Pt2NiSi (space group Fmmm)
functional: r²SCAN
unit-cell volume: 425.3 Å³
number of atoms in the cell: 32
volume per atom: 13.29 Å³

MgTcB4 (space group Cmmm)
functional: r²SCAN
unit-cell volume: 228.7 Å³
number of atoms in the cell: 24
volume per atom: 9.530 Å³

Pd6CuAl5 (space group Immm)
functional: r²SCAN
unit-cell volume: 336.2 Å³
number of atoms in the cell: 24

Hf3Zr2In3 (space group Immm)
functional: HSE06
unit-cell volume: 351.7 Å³
number of atoms in the cell: 16
volume per atom: 21.98 Å³

Ba2AuCu2 (space group R-3m)
functional: PET-MAD-S 1.6 (machine-learned potential)
unit-cell volume (hexagonal axes, Z = 3): 500.8 Å³
volume per atom: 33.39 Å³

K3Li2PtF9 (space group P-3m1)
functional: r²SCAN
unit-cell volume (Z = 1): 203.7 Å³

Ba4Zr4Te3Se9 (space group Pm)
functional: r2SCAN+D3
unit-cell volume: 583.8 Å³
number of formula units Z: 1

CsCl-type CsI (space group Pm-3m)
functional: PBEsol+D3
unit-cell volume: 90.67 Å³
number of atoms in the cell: 2

PbAl2SnO6 (space group P4/mmm)
functional: PET-OMat-S (machine-learned potential)
unit-cell volume: 107.8 Å³
number of formula units Z: 1
volume per atom: 10.78 Å³

C51O (space group R3)
functional: HSEsol
unit-cell volume (hexagonal axes): 868.9 Å³
number of atoms in the cell: 156

hexagonal Pd2Si
functional: MACE-MPA-0 (machine-learned potential)
unit-cell volume (Z = 3): 130.1 Å³

LaSnN (space group P4/nmm)
functional: GAM
unit-cell volume (6 atoms): 157.0 Å³